DFT results

| Crystal | Space group | Case | Functional | Remark | Energy of formation [eV per atom] |
|---|---|---|---|---|---|
| Np(HPO3)2 | C2/m | - | r2SCAN+rVV10 | - | -2.25 |
| Zn2SnSe4 | I-42m | - | r2SCAN | - | -0.65 |
| Sr3Cu2Sc2O5S2 | I4/mmm, no. 139 | - | PBE | - | -2.40 |
| Cu5Zn2Si | I4/mmm, no. 139 | - | r2SCAN | - | -0.07 |
| MnHfSe3 | Ama2, no. 40 | - | r2SCAN+rVV10 | - | -1.21 |
| Pt7I8Br6 | Cmce | - | r2SCAN | - | -0.23 |
| InAl3Sb4 | R3m | - | PET-OMAD-S+D3(BJ) (machine-learned potential) | - | -0.01 |
| ScTiAg4Al2 | P4/mmm, no. 123 | - | r2SCAN | - | -0.20 |
| FePb2 | I4/mcm, no. 140 | - | HSE06 | doubtful | 0.19 |
| Ba4NpS6 | R-3c, no. 167 | - | r2SCAN+rVV10 | - | -2.33 |
| TiNi6P | P4/mmm, no. 123 | - | r2SCAN | - | -0.35 |
| Fe8Ti3O16 | Cmc21 | - | r2SCAN+U | - | -2.12 |
| Pb4SnSe5 | R-3m, no. 166 | - | r2SCAN+rVV10 | - | -0.62 |
| Nb5Sb2Te2 | C2/m, no. 12 | - | r2SCAN+rVV10 | - | -0.43 |
| Mg2YAg | F-43m, no. 216 | - | MS2 | - | -0.19 |
| C34H24Cl2O6 | P-1, no. 2 | - | r2SCAN+rVV10 | - | -0.14 |
| La5LuIn2N2 | I4/mmm | - | PBEsol | - | -0.93 |
| InBiSe2 | R3m, no. 160 | R3m chemical order, 55% hetero-pairs | r2SCAN | - | -0.38 |
| Ag3NbSe4 | P-43m, no. 215 | - | r2SCAN | - | -0.50 |
| Zr3RhIrIn3 | P-6 | - | r2SCAN | - | -0.72 |
| ZrCu2Ni2Ga | Imm2, no. 44 | - | PET-OMat-S (machine-learned potential) | - | -0.32 |
| Pd6SnTe2 | I4mm | - | r2SCAN | - | -0.43 |
| La5GeTe4 | I4/m, no. 87 | - | r2SCAN+rVV10 | - | -1.74 |
| Ba(BF4)2 (barium tetrafluoroborate) | P-4n2, no. 118 | - | r2SCAN | - | -3.44 |
| BaCuAl2 | R-3m, no. 166 | - | MS2 | doubtful: it includes the strain energy of another functional's geometry | -0.20 |
| Al3GaS4Te2 | Cm, no. 8 | - | PBEsol | - | -0.70 |
| ScPtAuCu | Pmmm, no. 47 | - | PBEsol | - | -0.61 |
| TiZrSnC | P-6m2, no. 187 | - | BEEF-vdW | - | -0.74 |
| Cd2HgS3 | Cmc2_1, no. 36 | - | HSE06 | - | -0.61 |
| Na2CdUTe4 | P2/m | - | r2SCAN+rVV10 | - | -0.92 |
| BaGe2 (barium digermanide) | P4_332, no. 212 | - | LDA | doubtful: it includes the strain energy of another functional's geometry | -0.56 |
| Ca4Mn4Sn3Ge | I4mm, no. 107 | - | PBEsol | not the ground state | -0.24 |